According to r2SCAN + SOC, Nb3SI3Br4 (P3m1) has a valence-band spin splitting of 28 meV, a valence-band linear Rashba/Dresselhaus spin-splitting coefficient of 0.13 eV Å and a conduction-band spin splitting Δ_c of 3 meV.